Calculated properties

compound	symmetry	functional	remark	photon energy at which the direct absorption coefficient reaches 1 μm⁻¹ [eV]	theoretical absorption onset relative to the band gap [eV]	photon energy at which the direct absorption coefficient reaches 10 μm⁻¹ [eV]	direct optical absorption coefficient α at λ = 589 nm [per μm]	theoretical maximum power conversion efficiency of a 0.5 μm thick solar cell from direct absorption [%]
rhombohedral Ca3SiO5	R3m	r2SCAN shifted to the HSE06 gap	-	5.48	0.66	6.83	0.00	0.0
rhombohedral RbGa(SeO3)(SeO4)	R-3m	r2SCAN shifted to the HSE06 gap	-	5.21	0.76	6.34	0.00	0.0
Ca2InTaO6	C2/m	r2SCAN shifted to the HSE06 gap	-	5.92	0.54	6.21	0.00	0.0
monoclinic CsTl2InCl4	P2/m	r2SCAN+rVV10 shifted to the HSE06 gap	-	3.10	0.04	3.79	0.00	3.4
monoclinic Ce2SnBr8	C2/m	r2SCAN+rVV10 shifted to the HSE06 gap	-	3.90	0.74	4.00	0.00	0.4
C2H12F6N6Zr	P-1	r2SCAN+rVV10 shifted to the HSE06 gap	-	6.61	0.04	7.39	0.00	0.0
monoclinic C16H12CuN8	C2/c	r2SCAN+rVV10 shifted to the HSE06 gap	-	4.42	0.49	4.52	0.00	0.0
triclinic LiMn(SO4)F	P-1	r2SCAN+U shifted to the HSE06 gap	-	6.55	0.58	8.14	0.00	0.0
K2CaV2O7	P-1	r2SCAN shifted to the HSE06 gap	-	5.08	0.05	5.34	0.00	0.0
orthorhombic NaSi2N3	Cmc21	r2SCAN shifted to the HSE06 gap	-	6.54	0.78	6.90	0.00	0.0
monoclinic Ca2FeNbO6	P21/c	r2SCAN+U shifted to the HSE06 gap	-	3.76	0.22	4.28	0.00	0.4
orthorhombic Cs2MnSnS4	Fddd	r2SCAN+rVV10 shifted to the HSE06 gap	-	3.28	0.11	4.71	0.00	2.2
orthorhombic C2H5O5P	P212121	r2SCAN+rVV10 shifted to the HSE06 gap	-	7.29	0.04	7.99	0.00	0.0
GaI2Cl	P-1	r2SCAN+rVV10 shifted to the HSE06 gap	-	3.33	0.12	4.13	0.00	2.0
ThVO4Cl	C2/m	r2SCAN shifted to the HSE06 gap	-	4.47	0.45	4.71	0.00	0.0
tetragonal MgInAlO4	P4122	r2SCAN shifted to the HSE06 gap	-	5.16	0.70	5.54	0.00	0.0
trigonal KDyMgBr6	P-31c	r2SCAN+rVV10 shifted to the HSE06 gap	4f levels left out	5.69	0.10	5.77	0.00	0.0
trigonal RbMnGaF6	P312	r2SCAN+U shifted to the HSE06 gap	-	7.21	2.13	8.87	0.00	0.0
triclinic C22H32N4O4	P-1	r2SCAN+rVV10 shifted to the HSE06 gap	-	4.32	0.00	4.46	0.00	0.0
triclinic C14H9LaN2O10	P-1	r2SCAN+rVV10 shifted to the HSE06 gap	-	3.54	0.13	3.55	0.00	1.1
orthorhombic VO2F (vanadium dioxyfluoride)	Pnma	r2SCAN+rVV10 shifted to the HSE06 gap	-	4.39	0.30	4.63	0.00	0.0
TlBiCdCl6	P-31c	r2SCAN+rVV10 shifted to the HSE06 gap	-	4.37	0.05	4.62	0.00	0.0
rhombohedral NaLi2SbCl6	R3	r2SCAN shifted to the HSE06 gap	-	4.41	0.01	4.56	0.00	0.0
triclinic Co2B2O5 (cobalt pyroborate)	P-1	r2SCAN+U shifted to the HSE06 gap	-	4.76	0.24	5.94	0.00	0.0
monoclinic Ge2P2S6	P21/c	r2SCAN shifted to the HSE06 gap	-	3.07	0.27	3.26	0.00	3.8
triclinic C16H14CdO7	P-1	r2SCAN+rVV10 shifted to the HSE06 gap	-	3.74	0.05	3.76	0.00	0.4
K4Mo3O7(O2)4·2H2O	P-1	r2SCAN shifted to the HSE06 gap	-	4.09	0.05	4.25	0.00	0.0
triclinic C10H11ClN3O4P	P-1	r2SCAN+rVV10 shifted to the HSE06 gap	-	3.71	0.17	3.73	0.00	0.5
monoclinic CdTa(BF4)F6	P21/c	r2SCAN shifted to the HSE06 gap	-	8.37	0.06	8.56	0.00	0.0
monoclinic Rb2Er2TeS6	C2/m	r2SCAN+rVV10 shifted to the HSE06 gap	4f levels left out	3.15	0.03	3.17	0.00	3.1
tetragonal C12H16AgClN4O6	P-421c	r2SCAN+rVV10 shifted to the HSE06 gap	-	6.67	0.03	6.89	0.00	0.0
triclinic C9H16N3O5P	P-1	r2SCAN+rVV10 shifted to the HSE06 gap	-	4.38	0.05	4.88	0.00	0.0